Computed values

CdSbS2Cl (Pnma), S(Cl) defect, in the growth regime where the defect forms most readily
functional: r²SCAN with HSE06 band edges
remark: further charges may be stable
formation energy in the -1 charge state with the Fermi level at the valence band maximum: 1.56 eV

CoNbO4 (C2/m), V(Co) defect, in equilibrium with the competing phases the host would decompose into
functional: r²SCAN with HSE06 band edges
formation energy in the -2 charge state with the Fermi level at the valence band maximum: 6.89 eV
formation energy in the -3 charge state with the Fermi level at the valence band maximum: 9.40 eV